Computed values

At the HSE06 + spin-orbit coupling level, p-type transport in Bi2 Ge1 Se4 [R3m, No. 160] shows an absolute Seebeck coefficient S(T = 600 K) at doping level N = 1e+18 cm⁻³ of 30 μV K⁻¹, an absolute Seebeck coefficient S(T = 600 K) at doping level N = 1e+19 cm⁻³ of 51 μV K⁻¹, an absolute Seebeck coefficient S(T = 600 K) at doping level N = 1e+20 cm⁻³ of 123 μV K⁻¹ and an absolute Seebeck coefficient S(T = 600 K) at doping level N = 1e+21 cm⁻³ of 45 μV K⁻¹.